tetragonal HfSr₂S₄ (I4/mmm), keeping the Ba₂HfS₄ lattice
functional: GGA-PBEsol
min. optical phonon freq. at Γ (imag. as negative): -51.46 cm-1

rhombohedral Sn₃GeSi (R3m), shear strain of +5.4% between the [1-100] and [0001] directions
functional: GGA-PBEsol
min. optical phonon freq. at Γ (imag. as negative): 27.40 cm-1

tetragonal KCsS (P4₂/mmc), keeping the CsRbS lattice
functional: PET-OMAD-S (machine-learned potential)
min. optical phonon freq. at Γ (imag. as negative): 28.99 cm-1

Ti5Pd (Cmmm), +3% uniaxial strain along [100]
functional: GGA-PBEsol
min. optical phonon freq. at Γ (imag. as negative): 65.28 cm-1

tetragonal InLaN (P4/nmm)
functional: GGA-PBEsol
min. optical phonon freq. at Γ (imag. as negative): 27.46 cm-1

rhombohedral SrBaTe₂ (R3m)
functional: r²SCAN
min. optical phonon freq. at Γ (imag. as negative): 73.21 cm-1
average κL at room temperature: 3.458 W m⁻¹ K⁻¹
κL perpendicular to c at room temperature: 3.357 W m⁻¹ K⁻¹
c-axis lattice thermal conductivity at room temperature: 3.660 W m⁻¹ K⁻¹
mean phonon thermal conductivity κph at room temperature, excluding phonon-isotope scattering: 3.528 W m⁻¹ K⁻¹

tetragonal Pt₄Ir (I4/m), uniaxial strain ε = -1% along [110]
functional: MACE-MPA-0 (machine-learned potential)
min. optical phonon freq. at Γ (imag. as negative): 88.14 cm-1

trigonal BeSrSbH (P3m1), uniaxial strain ε = -1.5% along [0001]
functional: SOGGA11
min. optical phonon freq. at Γ (imag. as negative): 115.2 cm-1